Computed values

cubic ZrRu(110) deposited on trigonal Se(101̄0) by r²SCAN+rVV10 -> minimum distance across the interface d_min 2.36 angstrom, interfacial dipole energy -0.491 eV
hexagonal Hf₅Ge₃(101̄0) deposited on rhombohedral MoS₂(0001) by r²SCAN+rVV10 -> minimum distance across the interface d_min 2.49 angstrom, interfacial dipole energy -1.12 eV
rhombohedral LaSb₅O₁₂(101̄4) deposited on NaCl-type KI(110) by r²SCAN+rVV10 -> minimum distance across the interface d_min 2.02 angstrom
orthorhombic CaAg(010) deposited on monoclinic MgV₂O₆(001) by r²SCAN+rVV10 -> minimum distance across the interface d_min 2.25 angstrom, interfacial dipole energy -1.77 eV
tetragonal NbAs(001) deposited on cubic Fe(110) by r²SCAN+rVV10 -> minimum distance across the interface d_min 2.56 angstrom
orthorhombic perovskite BaTiO₃(010) deposited on orthorhombic Ba₂In₂O₅(100) by r²SCAN+rVV10 -> minimum distance across the interface d_min 2.00 angstrom, interfacial dipole energy -1.02 eV
cubic LaMg₂(111) deposited on InSe(0001) (P6̄m2) by r²SCAN+rVV10 -> minimum distance across the interface d_min 2.58 angstrom, interfacial dipole energy -2.00 eV